Crystal; Case; Method; Binding energy of the two layers [J/m²]
MoTe2; ultrathin sheet, two layers, parallel, Te over Te; PBE+D3(BJ); 0.347